DFT results

crystal; space group; case; theory; result
PrV2O6(IO3); Pbcm; at 300 K; DFT (r2SCAN); "cubic forces at classical thermal displacements percent of harmonic 15; four phonon percent of heat carrying phonons scattering 17; tunnelling percent of conductivity 25"
monoclinic P2 Se6 Sr2; P2_1/c, #14; calculated at 600 K; r²SCAN+rVV10; "cubic forces at classical thermal displacements percent of harmonic 25; four phonon percent of heat carrying phonons scattering 12; tunnelling percent of conductivity 25"
monoclinic Fe1 O5 Ti2; C2/c, #15; calculated at 300 K; r²SCAN+U; "cubic forces at classical thermal displacements percent of harmonic 15; four phonon percent of heat carrying phonons scattering 6; tunnelling percent of conductivity 13"
Rb3P6N11; P4132; at 600 K; DFT (r2SCAN); "cubic forces at classical thermal displacements percent of harmonic 17; four phonon percent of heat carrying phonons scattering 9; tunnelling percent of conductivity 42"
hexagonal Ce1 O4 P1; P6_222, #180; calculated at 300 K; r²SCAN+U; "cubic forces at classical thermal displacements percent of harmonic 13; four phonon percent of heat carrying phonons scattering 9; tunnelling percent of conductivity 6"
rhombohedral Mn1 O12 S3 Ti1; R3c, #161; calculated at 300 K; r²SCAN+U; cubic forces at classical thermal displacements percent of harmonic 13
trigonal ordered AgGa0.5Al0.5O2; P-3m1, #164; calculated at 600 K; DFT (r2SCAN); "cubic forces at classical thermal displacements percent of harmonic 23; four phonon percent of heat carrying phonons scattering 17; tunnelling percent of conductivity 4"
tetragonal Al1 Ga1 S4 Sr1; P4/nbm, #125; calculated at 600 K; DFT (r2SCAN); "cubic forces at classical thermal displacements percent of harmonic 23; four phonon percent of heat carrying phonons scattering 14; tunnelling percent of conductivity 11"
Sr2ZnCoO2Se2; P3m1; at 600 K; DFT (r2SCAN); "cubic forces at classical thermal displacements percent of harmonic 30; four phonon percent of heat carrying phonons scattering 17; tunnelling percent of conductivity 5"
orthorhombic Ba1 P1; Pbca, #61; calculated at 300 K; r²SCAN+rVV10; "cubic forces at classical thermal displacements percent of harmonic 21; four phonon percent of heat carrying phonons scattering 7; tunnelling percent of conductivity 4"
CrTiAsO6; P-31c; at 300 K; r²SCAN+U; "cubic forces at classical thermal displacements percent of harmonic 12; four phonon percent of heat carrying phonons scattering 3; tunnelling percent of conductivity 3"
rhombohedral B6 Ga1 O18 Sr6 Y1; R-3, #148; calculated at 600 K; DFT (r2SCAN); "cubic forces at classical thermal displacements percent of harmonic 19; four phonon percent of heat carrying phonons scattering 16; tunnelling percent of conductivity 41"
Mg2Si; Fm-3m; at 300 K; DFT (r2SCAN); "cubic forces at classical thermal displacements percent of harmonic 20; four phonon percent of heat carrying phonons scattering 9; tunnelling percent of conductivity 1"
TiNiGe half-Heusler; -; calculated at 300 K; DFT (r2SCAN); "cubic forces at classical thermal displacements percent of harmonic 13; four phonon percent of heat carrying phonons scattering 4; tunnelling percent of conductivity 0.00"
Gd4GeO8; Pnma; at 600 K; DFT (r2SCAN); "cubic forces at classical thermal displacements percent of harmonic 21; four phonon percent of heat carrying phonons scattering 29; tunnelling percent of conductivity 39"
tetragonal Hf1 Pd4 Sb4 Zr2; I-42m, #121; calculated at 600 K; DFT (r2SCAN); "cubic forces at classical thermal displacements percent of harmonic 21; four phonon percent of heat carrying phonons scattering 6; tunnelling percent of conductivity 4"
rhombohedral Cu3 K3 P2; R-3m, #166; calculated at 300 K; DFT (r2SCAN); "cubic forces at classical thermal displacements percent of harmonic 25; four phonon percent of heat carrying phonons scattering 26; tunnelling percent of conductivity 15"
orthorhombic As1 Bi1 Ca3; Pmmn, #59; calculated at 300 K; r²SCAN+rVV10; "cubic forces at classical thermal displacements percent of harmonic 18; four phonon percent of heat carrying phonons scattering 19; tunnelling percent of conductivity 15"
Er3CrS6; Pnnm; at 300 K; DFT (r2SCAN); "cubic forces at classical thermal displacements percent of harmonic 15; four phonon percent of heat carrying phonons scattering 8; tunnelling percent of conductivity 9"
LaSb5O12; R-3m; at 300 K; DFT (r2SCAN); "cubic forces at classical thermal displacements percent of harmonic 15; four phonon percent of heat carrying phonons scattering 3; tunnelling percent of conductivity 5"
2H-AgGaO2; P63/mmc; at 600 K; DFT (r2SCAN); "cubic forces at classical thermal displacements percent of harmonic 24; four phonon percent of heat carrying phonons scattering 17; tunnelling percent of conductivity 3"
monoclinic Mg1 O4 Te1; P2_1/c, #14; calculated at 300 K; DFT (r2SCAN); "cubic forces at classical thermal displacements percent of harmonic 13; four phonon percent of heat carrying phonons scattering 3; tunnelling percent of conductivity 1"
orthorhombic ordered Na2AgAs0.5P0.5; Amm2, #38; calculated at 300 K; DFT (r2SCAN); "cubic forces at classical thermal displacements percent of harmonic 24; four phonon percent of heat carrying phonons scattering 13; tunnelling percent of conductivity 15"
trigonal Ba3 Nb2 O9 Zn1; P-3m1, #164; calculated at 300 K; DFT (r2SCAN); "cubic forces at classical thermal displacements percent of harmonic 14; four phonon percent of heat carrying phonons scattering 9; tunnelling percent of conductivity 14"